Calculated properties

When Li<sub>3</sub>Ga<sub>3</sub>As<sub>4</sub>O<sub>12</sub> in P2<sub>1</sub>2<sub>1</sub>2 is calculated with HSE06, the calculated direct gap E<sub>g</sub>^dir is 5.05 eV.
We ran derived from ABINIT (r2SCAN) and from the RPA on formation and cohesion (on r2SCAN's orbitals) on In<sub>7</sub>Te in Fm-3m and found that its discrepancy in energy of formation between the random-phase approximation and the exchange-correlation functional is 0.01 eV per atom.